First-principles data

Within DD-RSH-CAM, O vacancy in La2SiO5 in C2/c (site 8f at 0.02 0.09 0.89) (remark: further charges may be stable) is found to have a trap level Et − Ev (+2/+1) of 4.98 eV, a trap depth Ec − Et (+2/+1) of 2.92 eV, a trap level Et − Ev (+1/0) of 5.96 eV, a donor ionization energy (+1/0) of 1.94 eV, an acceptor ionization energy (0/-1) of 7.04 eV and a trap depth Ec − Et (0/-1) of 0.86 eV.